Simulation summary

tetragonal TiV2Al (space group P42/mmc, tetragonal) was studied in DFT (PBE), where its E_form equals -0.12 eV atom⁻¹. Within DFT (PBEsol), PtCaO2 (space group R-3m) is found to have an E_form of -1.44 eV atom⁻¹.